Np3AgTl4S8 (R-3m) was studied in r2SCAN+rVV10, where its spin contribution to the total magnetic moment with SOC equals 9.60 μB per formula unit.
RuMn2Te6 (P-31m) was studied in r2SCAN+rVV10, where its largest sphere-integrated spin magnetic moment equals 3.62 μB.
ScY4Se5 (I4/mmm) was studied in r²SCAN, where its L* value equals 77, its a* value equals 6, its CIELAB b* equals 45 and its CIE 1976 a,b chroma equals 46.
PtRuFeTa (Pmmm) was studied in r²SCAN, where its absorptive part of the interband relative permittivity at 0.5 eV equals 25, its absorptive part of the interband relative permittivity at 0.75 eV equals 25, its absorptive part of the interband relative permittivity at 1 eV equals 27, its absorptive part of the interband relative permittivity at 1.25 eV equals 26, its absorptive part of the interband relative permittivity at 1.5 eV equals 28 and its absorptive part of the interband relative permittivity at 2 eV equals 34.
Within r²SCAN, ZnNi2La2 (Immm) is found to have an intrinsic resistivity at 300 K of 78.0 μΩ cm.
Within r2SCAN+rVV10, an Ag (001) coating on W5Si3-structured Mo5Si3 (101) is found to have an interfacial work of separation of 2.41 J m⁻², a work of adhesion Wad (at most 2γ_metal) of 2.41 J m⁻², a contact angle θ of 30 degrees and an equilibrium interface separation deq of 2.00 Å.
Within r2SCAN+rVV10, CuAu-ordered InAlAs2 (P-4m2) is found to have a bulk modulus B of 69 GPa.
Within HSE, Pd2Te (P63/mmc) is found to have a cell volume per atom of 19.3 Å³/atom.
perovskite thulium cobaltite was studied in r2SCAN+U shifted to the HSE06 gap (remark: 4f levels left out), where its lowest photon energy with direct absorption coefficient α_dir ≥ 1 μm⁻¹ equals 3.34 eV, its computed optical absorption onset relative to Eg equals 0.11 eV, its lowest photon energy with direct absorption coefficient α_dir ≥ 10 μm⁻¹ equals 3.55 eV, its linear absorption coefficient (direct transitions, 589 nm) equals 0.00 per μm and its limiting efficiency of a 0.5-micrometre-thick solar cell based on the direct absorption spectrum equals 2.0 %.
Within r2SCAN+rVV10, Np2CeTl2S6 (C2/m) is found to have a magnetization of 0.29 T.
ZnPtScMg (F-43m) was studied in optPBE-vdW, where its bulk modulus B equals 96 GPa.
C9H12N2O4 (P21) was studied in r2SCAN+rVV10, where its ⟨V_Bader⟩(C) equals 9.6 Å³, its ⟨V_Bader⟩(H) equals 4.7 Å³, its ⟨V_Bader⟩(O) equals 16.6 Å³ and its ⟨V_Bader⟩(N) equals 10.3 Å³.
Within r2SCAN with HSE06 band edges, the point defect Zn_S in zincblende zinc monosulfide (F-43m) (in the growth regime where the defect forms most readily) is found to have a ΔEf(q = +2) with the Fermi energy at the VBM of -0.52 eV, a ΔEf(q = +1) with the Fermi energy at the VBM of 1.23 eV, a ΔEf(q = 0) with the Fermi energy at the VBM of 3.28 eV and a ΔEf(q = -2) with the Fermi energy at the VBM of 9.78 eV.
Within r2SCAN+U, orthorhombic lutetium manganite is found to have a Lu root mean square displacement (1D RMSD) at 0 K of 0.031 Å, a Mn root mean square displacement (1D RMSD) at 0 K of 0.037 Å and an O root mean square displacement (1D RMSD) at 0 K of 0.054 Å.
Within r²SCAN, AlSrGeH (P3m1) (for T = 600 K) is found to have a κL of 3.9 W/m-K, a lattice contribution to thermal conductivity in the isotopically pure limit of 4.0 W/m-K, a lattice thermal conductivity of a polycrystal with 100 nm grains of 3.2 W/m-K, a lattice component of thermal diffusivity of 2.1 mm²/s and a CV/V of 1.90 MJ/(m³ K).
Fr2Ga2P2O (C2/m) was studied in PET-MAD-S 1.6 (machine-learned potential) (remark: without LO-TO splitting), where its ω_max(Γ) equals 622 cm⁻¹.